Calculated properties

When CrB-type RhTh is calculated with r²SCAN, the absorption of a small sphere in water (400 to 700 nm) is 13 μm²/μm³ and the absorption of a small sphere in water (700 to 1350 nm) is 5.6 μm²/μm³.
We ran r²SCAN on tetragonal CuIrCaGe2 [I-4m2] and found that its absorption of a small sphere in water (400 to 700 nm) is 24 μm²/μm³ and its absorption of a small sphere in water (700 to 1350 nm) is 6.5 μm²/μm³.